DFT results

Formula	Symmetry	Case	Theory	Remark	Result	expt.
BaGeV2O8	P-3	-	DFT-r2SCAN	-	mean atomic volume 14.2 A^3/atom	-
BaAg2(011) (Imma)/MnF2(101) (P42/mnm) Schottky contact	-	-	r2SCAN+rVV10 with HSE06 band edges	this method failed a lab check: a barrier's change between two metals on one substrate	n-type Schottky barrier height 1.06 eV; p-type Schottky barrier height 3.76 eV	-
HfTeSe4	C2/m	-	r2SCAN+rVV10 shifted to the HSE06 gap	-	calculated blueshift of the absorption onset from the bandgap 0.21 eV; threshold energy for direct absorption of 10 per micrometer 1.66 eV; optical absorption coefficient for vertical transitions at a wavelength of 589 nm 41 per μm; theoretical maximum power conversion efficiency of a 0.5 μm thick solar cell from direct absorption 26.7 %	-
Ta5MnFe4	P4/mmm	-	DFT-r2SCAN	-	lightness in the CIE L*a*b* color space 79; CIE 1976 a* coordinate 0.00; b* 0.00; C* value in CIELAB color space 0.00	-
ordered AgAlSe1.5S0.5	C2	substitutional F impurity at the S site (F_S), under the most favorable growth conditions for the defect	r2SCAN with HSE06 band edges	-	defect formation energy E^f for a mid-gap Fermi level 1.61 eV	-
Au3TaTe4	P-43m	-	DFT-r2SCAN	-	powder d_eff 17.6 pm/V; maximum SHG coefficient d for parallel pump and harmonic polarizations 24.0 pm/V; index of refraction (n) 3.104; Miller δ 0.027 pm/V	-
K3Y2USe6	C2/m	-	DFT-HSE06	-	calculated direct gap Eg^dir 1.23 eV	-
ordered Mg0.5Hg0.5S	Pna21	-	r2SCAN+rVV10	-	bulk modulus 61 GPa	-
KAuS3	C2/c	-	r2SCAN+rVV10	-	electron effective mass m* along a direction tilted 11° from the reciprocal axis a* 0.45 m0; me* (11° from [001]) 2.5 m0; electron effective mass along b 2.7 m0	-
CaNiRuB2	I-4m2	-	DFT-r2SCAN	-	mean atomic volume 13.7 A^3/atom	-
Nb5Co5RuPt	Imm2	-	HISS	-	mean density of states in a window of roughly ±0.4 eV centred on EF 0.475 states/eV per atom; near-EF spin polarization 20.04 %; maximum local spin moment 1.921 Bohr magnetons	-
LaPdGa2Al	I-4m2	-	DFT-r2SCAN	-	lightness in the CIE L*a*b* color space 76; CIE 1976 a* coordinate 0.00; b* -1; C* value in CIELAB color space 1	-
Sc2ZrN	Immm	-	HSE03	-	mean density of states in a window of roughly ±0.2 eV centred on EF 0.672 states/eV per atom; mean magnitude of the group velocity on the Fermi surface 3.217 10⁵ m/s	-
NiRh4Cu	P4/mmm	-	DFT-r2SCAN	-	ε2^inter(0.5 eV) 182; ε2^inter(0.75 eV) 106; ε2^inter(1 eV) 76; ε2^inter(1.25 eV) 53; ε2^inter(1.5 eV) 40; ε2^inter(2 eV) 27	-
Mg2SnSiP4	I-4	holes	r2SCAN+SOC	-	maximum PF/τ at room temperature 28 ×10¹⁰ W/(m K² s); maximum PF/τ at 600 K 63 ×10¹⁰ W/(m K² s); maximum PF/τ at 900 K 78 ×10¹⁰ W/(m K² s)	-
Ga4As3P	P-43m	-	DFT-HSE06	-	clamped-ion dielectric permittivity ε(∞) 10.3; index of refraction (n) 3.21; refractive index anisotropy (Δn) 0.000; sub-gap reflectivity R 0.275; αe 31.9 Å³ per formula unit	GaAs0.75P0.25 (alloy): refractive index = 3.21 (polycrystal, at 2070 nm, 87 K, Se- or Te-doped, n~1e18 cm-3); GaP0.25As0.75 (alloy, F-43m): electronic permittivity = 10.291 (single crystal, 300 K, infrared optical measurement)
Ca5MgTe6	C2/m	-	r2SCAN+rVV10	-	valence-band separation Ev1 − Ev2 0.00 eV	-
Pb4Zr3TiO12 (PZT 75/25)	Pm	-	DFT-r2SCAN	-	clamped-ion dielectric permittivity ε(∞) 5.64; ionic part of the relative permittivity 58.2; index of refraction (n) 2.37; refractive index anisotropy (Δn) 0.075; sub-gap reflectivity R 0.166; αe 41.2 Å³ per formula unit	-
CuZn2AlTe4	I-42m	substitutional Co impurity at the Zn site (Co_Zn), under the most favorable growth conditions for the defect	r2SCAN+rVV10 with HSE06 band edges	-	defect formation energy E^f for a mid-gap Fermi level 0.33 eV	-
CdMn3Br8	R-3m	-	r2SCAN+U+rVV10	-	maximum phonon frequency 226 cm⁻¹; frequency of the highest longitudinal optical (LO) mode at the Γ point 222 cm⁻¹; phonon band centre 116 cm⁻¹; Debye temp. (from avg. phonon frequency) 223 K; max. phononic bandgap width 7 cm⁻¹; ZPE 21.6 meV atom⁻¹	-
GaAs0.875Sb0.125–MgS heterointerface on GaAs(110)	-	-	HSE06+SOC	-	VBM of GaAs0.875Sb0.125 relative to MgS 2.91 eV; calculated band gap Eg of GaAs0.875Sb0.125 1.07 eV; calculated band gap Eg of MgS 4.53 eV	-
β-Si3N4	P63/m	O on N's site, site 2c at 1/3 2/3 0.25	r2SCAN with HSE06 band edges	-	FWHM at room temperature of the luminescence from hole capture by a centre of charge -1 0.70 eV	-
PtSeO4	Cmcm	at 5 GPa	DFT-PBEsol	-	calculated electronic band gap 0.40 eV	-
double perovskite Cs2NaTbCl6	-	-	r2SCAN+rVV10	-	me* 1.60 m0	-